DFT results

Within r²SCAN+U, KCuFeP2O8 (P21/c, no. 14) is found to have a net spin moment of 0.00 Bohr magnetons per atom.
Within r²SCAN+U shifted to the HSE06 gap, Co3La2SrO9 (P-1, no. 2) is found to have a refractive index in the long-wavelength limit of 2.79, a high-frequency dielectric constant of 7.76, a refractive index at 589 nm of 3.62, a zero-frequency electronic birefringence Δn(0) of 0.201, a double refraction for 589 nm light of 0.642 and a threshold energy for direct absorption of 1 per micrometer of 1.73 eV.
Within DFT (r2SCAN), AgScSr2F8 (I4/mmm, no. 139) is found to have a lowest zone-center optical phonon frequency (negative if imaginary) of -61.44 cm^-1, a relative permittivity εr (electronic contribution, averaged over directions) of 2.463, a long-wavelength index of refraction (isotropic average) of 1.569 and a birefringence Δn (ne − no) of -0.018.
Sc3Sb2S (P-3m1, no. 164) was studied in DFT (r2SCAN), where its plasma frequency ωp equals 3.24 eV, its rms Fermi velocity ⟨v_F²⟩^(1/2) equals 5.34 ×10⁵ m/s, its figure of merit ρ0λ equals 25.5 ×10⁻¹⁶ Ω m², its lowest plasma frequency ωp equals 2.18 eV, its largest intraband plasma frequency equals 3.65 eV and its ρλ product along the best axis equals 20.2 ×10⁻¹⁶ Ω m².